When La2ThO4Te in P4/mmm is calculated with DD-r²SCANH with spin-orbit coupling, the DD-r2SCANH minimum direct gap minus fundamental gap is 0.05 eV.
We ran MACE-MPA-0 (machine-learned potential) on Nb5Cr in P4/mmm and found that its elastic stiffness c11 is 280.4 GPa, its elastic stiffness c12 is 142.6 GPa, its elastic stiffness c13 is 126.6 GPa, its elastic stiffness c33 is 278.1 GPa and its elastic stiffness c44 is -7.70 GPa.
We ran r²SCAN on Ag2CdPdF6 in C2/m and found that its energy above the ground-state hull is 51 meV atom⁻¹, its atomization energy per atom is 3.22 eV atom⁻¹ and its crystal density is 6.32 g/cc.
When Sb2OTe2 in C2/m is calculated with r²SCAN + SOC (remark: The undoped crystal's own electrons and holes change the coefficient by 10 μV/K or more up to 10¹⁹ per cm³ at 300 K, up to 10²⁰ at 600 K and up to 10²⁰ at 900 K, and the second set's often at heavier doping and lower temperature too. Those values, of which some even have their sign reversed, hang on the gap, and on giving electrons and holes the same relaxation time. r2SCAN usually makes a gap too narrow. HSE06 gives these bands a gap of 0.35 eV), the intrinsic S at T = 300 K along the principal axis with the smallest σ is 182 μV K⁻¹, the intrinsic S at T = 600 K along the principal axis with the smallest σ is 139 μV K⁻¹ and the intrinsic S at T = 900 K along the principal axis with the smallest σ is 127 μV K⁻¹.